Calculated properties

1. NiAgCu2Al6 (space group P3m1): r2SCAN meta-GGA unit cell volume (10 atoms) 149.8 Å³
2. LiSrMgN2 (space group P3m1): r2SCAN+rVV10 unit cell volume (Z = 1) 68.25 Å³
3. FeNi2Ga (space group P4/mmm): DFT (PBEsol) unit cell volume 45.15 Å³, number of formula units Z 1, volume per atom 11.29 Å³
4. TaCo4Al5 (space group P4/mmm): r2SCAN meta-GGA unit cell volume 123.8 Å³, number of atoms in the cell 10